Simulation summary

| Crystal | Symmetry | Functional | Result |
|---|---|---|---|
| Tm2CrFeB4 | #59 | GGA-PBE | unit cell volume (16 atoms) 201.0 Å³ |
| RbTlSc2Se4 | #187 | SevenNet-0 (machine-learned potential) | cell volume V 218.9 Å³; number of formula units Z 1 |
| ScSeCl | #186 | MACE-MPA-0+D3(BJ) (machine-learned potential) | conventional cell volume (Z = 2) 147.6 Å³ |
| Y3Rh2AuIn3 | #189 | r²SCAN | cell volume V (9 atoms) 195.6 Å³; volume per atom 21.73 Å³ |